Within r²SCAN, Ho2O2(SO4) (space group C2/c) is found to have a Cv(50 K) of 28.8 J/(mol K), a Cv(100 K) of 71.1 J/(mol K), a Cv(200 K) of 125.1 J/(mol K), a Cv(298 K) of 156.6 J/(mol K), a Cv(600 K) of 198.0 J/(mol K) and a Cv(1000 K) of 213.3 J/(mol K). Li2Lu2Y4N7 (space group R-3m) was studied in a learned potential, harmonic, on a structure that the potential relaxed and DFT didn't, where its ω_upper/ω_lower of the lowest phonon gap (MLIP, 1 if none) equals 1, its zero-point energy from a machine-learned potential equals 59.1 meV/atom and its vibrational contribution to the entropy at T = 298 K (ML potential) equals 302 J/(mol K). Within a learned potential, harmonic, on a structure that the potential relaxed and DFT didn't, LaBiAl2O6 (space group R3) is found to have an ω_upper/ω_lower of the lowest phonon gap (MLIP, 1 if none) of 1.03, a zero-point energy from a machine-learned potential of 69.6 meV/atom and a vibrational contribution to the entropy at T = 298 K (ML potential) of 187 J/(mol K). Ca3Au2Ge4 (space group C2/m) was studied in r²SCAN, where its E_hull equals 30 meV/atom, its cohesive energy per atom equals 3.86 eV per atom, its density of states at the Fermi energy equals 0.40 per eV per atom, its γ_band equals 8.55 mJ/(mol K²), its density equals 6.50 g cm⁻³ and its DFT+SOC formation energy equals -0.696 eV per atom. Within r²SCAN+rVV10, Y5PSe5 (space group C2/m) is found to have an E_hull of 0.0 meV/atom, a cohesive energy per atom of 5.68 eV per atom, a density of states at the Fermi energy of 0.28 per eV per atom, a γ_band of 7.4 mJ/(mol K²) and a density of 5.19 g cm⁻³. Within r²SCAN, BaMgPd2 (space group Pmmn) is found to have an E_hull of 72 meV/atom, a cohesive energy per atom of 3.57 eV per atom, a density of states at the Fermi energy of 0.39 per eV per atom, a γ_band of 3.72 mJ/(mol K²) and a density of 6.16 g cm⁻³. Ba5Ru2O9Br2 (space group P63/mmc) was studied in r²SCAN, where its 50 K vibrational entropy equals 74 J/(mol K), its 100 K vibrational entropy equals 198 J/(mol K), its 200 K vibrational entropy equals 396 J/(mol K), its 298 K vibrational entropy equals 538 J/(mol K), its 600 K vibrational entropy equals 824 J/(mol K) and its 1000 K vibrational entropy equals 1048 J/(mol K). Within r²SCAN, MgRh2Zn2 (space group P4/mbm) is found to have an E_hull of 46 meV/atom, a cohesive energy per atom of 3.53 eV per atom, a density of states at the Fermi energy of 0.30 per eV per atom, a γ_band of 3.50 mJ/(mol K²) and a density of 8.25 g cm⁻³. NbSb (space group P213) was studied in PBEsol+DMFT, where its linear specific heat coefficient γ equals 4.464 mJ/(mol K²). Ba2Pt6SbP (space group C2/m) was studied in r²SCAN, where its E_hull equals 60 meV/atom, its cohesive energy per atom equals 5.19 eV per atom, its density of states at the Fermi energy equals 0.37 per eV per atom, its γ_band equals 8.6 mJ/(mol K²), its density equals 11.95 g cm⁻³ and its DFT+SOC formation energy equals -0.736 eV per atom. Within PBEsol+DMFT, RhPt2 (space group I4/mmm) is found to have a linear specific heat coefficient γ of 15.072 mJ/(mol K²). Within r²SCAN+rVV10, harmonic, at constant volume, BiScS3 (space group R3m) is found to have a harmonic heat capacity CV at 298 K (r2SCAN) of 115.0 J/(mol K). Cs2KCr2Br7 (space group I4/mmm) was studied in r²SCAN+U+rVV10, where its E_hull equals 43 meV/atom, its density of states at the Fermi energy equals 0.18 per eV per atom, its γ_band equals 4.9 mJ/(mol K²) and its density equals 4.17 g cm⁻³. Cs2PdICl6 (space group I4/mmm) was studied in r²SCAN+rVV10, where its E_hull equals 81 meV/atom, its cohesive energy per atom equals 2.83 eV per atom, its density of states at the Fermi energy equals 0.20 per eV per atom, its γ_band equals 4.6 mJ/(mol K²), its density equals 3.78 g cm⁻³ and its DFT+SOC formation energy equals -1.305 eV per atom. Ti6In2C (space group Fm-3m) was studied in PBEsol+DMFT, where its linear specific heat coefficient γ equals 74.385 mJ/(mol K²). Na2Cu(NO3)4 (space group P21/c) was studied in r²SCAN, where its Cv(50 K) equals 95 J/(mol K), its Cv(100 K) equals 182 J/(mol K), its Cv(200 K) equals 256 J/(mol K), its Cv(298 K) equals 302 J/(mol K), its Cv(600 K) equals 393 J/(mol K) and its Cv(1000 K) equals 437 J/(mol K). CdSiP2 (space group I-42d) was studied in PET-OMAD-S (machine-learned potential), where its average linear CTE at 300 K equals 2.660 ppm/K, its macroscopic Grüneisen parameter at 300 K equals 0.383, its Cp(300 K) equals 85.64 J/(mol K) and its entropy at 298.15 K equals 109.20 J/(mol K). In experiments on CdSiP2 (I-42d), the linear thermal expansion coefficient is 0 10⁻⁶/K (along c, 300 to 570 K) and the standard entropy is 122.2 J/(mol K). Within r²SCAN, ScVFe (space group Imma) is found to have an E_hull of 39 meV/atom, a cohesive energy per atom of 4.51 eV per atom, a density of states at the Fermi energy of 0.51 per eV per atom, a γ_band of 3.57 mJ/(mol K²) and a density of 5.29 g cm⁻³. Co3Al (space group Cmcm) was studied in r²SCAN, where its E_hull equals 37 meV/atom, its cohesive energy per atom equals 4.67 eV per atom, its density of states at the Fermi energy equals 0.68 per eV per atom, its γ_band equals 6.40 mJ/(mol K²) and its density equals 7.44 g cm⁻³. BaNiSn (space group C2/m) was studied in r²SCAN, where its E_hull equals 74 meV/atom, its cohesive energy per atom equals 3.81 eV per atom, its density of states at the Fermi energy equals 0.60 per eV per atom, its γ_band equals 4.23 mJ/(mol K²), its density equals 6.22 g cm⁻³ and its DFT+SOC formation energy equals -0.493 eV per atom. HfCoP (space group P-62m) was studied in PBEsol+DMFT, where its linear specific heat coefficient γ equals 4.737 mJ/(mol K²). Within r²SCAN, Zr6IrBi2 (space group P-62m) is found to have an E_hull of 0.0 meV/atom, a cohesive energy per atom of 5.67 eV per atom, a density of states at the Fermi energy of 0.60 per eV per atom, a γ_band of 12.78 mJ/(mol K²), a density of 9.44 g cm⁻³ and a DFT+SOC formation energy of -0.556 eV per atom. Within r²SCAN, V4Co5 (space group I4/mmm) is found to have an E_hull of 117 meV/atom, a cohesive energy per atom of 4.72 eV per atom, a density of states at the Fermi energy of 0.74 per eV per atom, a γ_band of 15.75 mJ/(mol K²) and a density of 7.92 g cm⁻³. Fe3Al2Sn (space group P-3m1) was studied in PBEsol+DMFT, where its linear specific heat coefficient γ equals 31.146 mJ/(mol K²).